Computed values

[r2SCAN+rVV10 with HSE06 band edges] MoSeS (P-3m1), antisite S on the Mo sublattice (S_{Mo}) (remark: further charges may be stable): E(-1/0) - E_VBM = 0.68 eV, E_CBM - E(-1/0) = 0.62 eV, E(-2/-1) - E_VBM = 1.20 eV, E_CBM - E(-2/-1) = 0.09 eV
[r2SCAN with HSE06 band edges] pyrochlore Sc2Si2O7 (Fd-3m), Si vacancy (remark: further charges may be stable): E(0/+1) - E_VBM = 1.14 eV, E_CBM - E(0/+1) = 4.53 eV, E(-3/0) - E_VBM = 2.03 eV, E_CBM - E(-3/0) = 3.65 eV, E(-4/-3) - E_VBM = 2.32 eV, E_CBM - E(-4/-3) = 3.36 eV
[HSE06] Zr(PO4)F (C2/c), O self-interstitial (O_{i}) (remark: further charges may be stable): E(0/+1) - E_VBM = 1.33 eV, E_CBM - E(0/+1) = 4.80 eV
[r2SCAN with HSE06 band edges] AgHg2BS4 (Pmn2_1), Be on the B site (Be_{B}): E(-1/+1) - E_VBM = 0.40 eV, E_CBM - E(-1/+1) = 1.24 eV